Simulation summary

SOGGA predicts that Mn<sub>2</sub>TiS<sub>4</sub> in Cm, #8 (remark: other calculations of this phase find no net moment) has a net magnetic moment of 8.74 μB per formula unit.

r²SCAN gives stillwellite-type LaSiBO<sub>5</sub> in P3<sub>1</sub>, #144 a total spin moment of 0.00 μB per formula unit.

r2SCAN+rVV10 gives Rh<sub>2</sub>Co<sub>5</sub>RuNi<sub>4</sub> in Cm, #8 (remark: another spin order may be lower) a magnetic moment per formula unit of 15.49 μB.

r²SCAN predicts that MoMnRuIr<sub>5</sub> in Amm2, #38 has a net moment m per formula unit of 0.00 μB.

r²SCAN predicts that Zr2BS in P63/mmc has a magnetic moment per formula unit of 0.00 μB.

r2SCAN+rVV10 predicts that In(IO<sub>3</sub>)<sub>3</sub> in R-3, #148 has a net magnetic moment of 0.00 μB per formula unit.

r²SCAN predicts that Cs<sub>2</sub>FeH<sub>8</sub> in I-42m, #121 has a net magnetic moment of 0.00 μB/formula unit.

r²SCAN gives ferroelectric LiTaO<sub>3</sub> in R3c, #161 a net magnetic moment of 0.00 μB/formula unit.

r²SCAN predicts that Mn<sub>2</sub>Ni<sub>9</sub>As in P4/mmm, #123 has a total magnetic moment of 12.2 μB per formula unit.

GGA-PBE gives EuSnNSb in P3m1 (remark: another spin order may be lower) a net moment per formula unit of 6.96 μB.

optB86b-vdW gives FeCo<sub>3</sub> in Pmm2, #25 (remark: another spin order may be lower) a magnetic moment of 7.19 μB/formula unit.

r²SCAN gives TaB<sub>6</sub> in P3m1, #156 (remark: the magnetic order is undecided) a net magnetic moment of 0.12 μB per formula unit.

GGA-PBEsol gives ThMn<sub>2</sub>Ge<sub>2</sub> in I4/mmm, #139 (remark: other calculations of this phase find no net moment) a net moment m per formula unit of 3.78 μB.

r²SCAN predicts that Ni<sub>6</sub>ZnCd in P-6m2, #187 (remark: another spin order may be lower) has a net magnetic moment of 2.92 μB/formula unit.

r²SCAN gives BaRh<sub>3</sub>Cu<sub>2</sub> in P6/mmm, #191 a net magnetic moment of 0.00 μB per formula unit.

r²SCAN gives LiSc<sub>2</sub>Au<sub>3</sub> in P4/mmm, #123 a net magnetic moment of 0.00 μB per formula unit.

optB88-vdW gives TaNbVWTe<sub>8</sub> in Cm, #8 (remark: another spin order may be lower) a total magnetic moment of 1.61 μB per formula unit.

TM predicts that MnGa2SbO8 in Cmmm has a net moment per formula unit of 2.02 μB.

r2SCAN+rVV10 predicts that CaAu<sub>4</sub>Zn<sub>2</sub> in I4/mmm, #139 has a net magnetic moment of 0.00 μB per formula unit.

r²SCAN predicts that TiTa<sub>7</sub>Fe<sub>4</sub>Ir<sub>6</sub>Sn<sub>8</sub> in R3m, #160 has a total magnetic moment per formula unit of 0.00 μB.

r²SCAN gives FeNiAs<sub>4</sub> in P2<sub>1</sub>/c, #14 a net moment m per formula unit of 0.00 μB.

PBE+U gives GdCrO<sub>3</sub> in Pnma, #62 a magnetic moment per formula unit of 0.00 μB.

r2SCAN+D4 predicts that Ga(NH<sub>3</sub>)I<sub>3</sub> in R3, #146 has a total spin moment of 0.00 μB per formula unit.

optPBE-vdW predicts that Fe<sub>5</sub>Ru<sub>4</sub>Si<sub>3</sub> in Imm2, #44 (remark: another spin order may be lower) has a net moment of 12.33 μB/formula unit.

HSE06+D3 gives WBSe<sub>3</sub> in P-3m1, #164 a net moment per formula unit of 0.00 μB.

r2SCAN+rVV10 gives Tl<sub>2</sub>IF in R-3m, #166 a net magnetic moment of 0.00 μB per formula unit.

r2SCAN+rVV10 gives GdMnBr in P-3m1, #164 a total magnetic moment of 0.00 μB per formula unit.

r²SCAN predicts that Co<sub>2</sub>CuGe<sub>2</sub> in Pnma, #62 has a total magnetic moment per formula unit of 0.00 μB.

GGA-PBEsol gives Th<sub>2</sub>Ir<sub>2</sub>Pb in Cmmm, #65 a magnetic moment of 0.00 μB/formula unit.

r2SCAN+rVV10 predicts that GdHBr in R3m, #160 has a magnetic moment per formula unit of 0.00 μB.

r2SCAN+rVV10 predicts that LaAgBi2 in P4/nmm has a total spin moment per formula unit of 0.00 μB.

PBEsol+SOC predicts that UAsTe in P4/nmm has a magnetic moment per formula unit of 1.80 μB.